B1WC predicts that CuAlF6 (P-3) (under biaxial strain of -2.4% in the (0001) plane) (remark: doubtful) has a largest spin moment on one atom of 1.152 μB.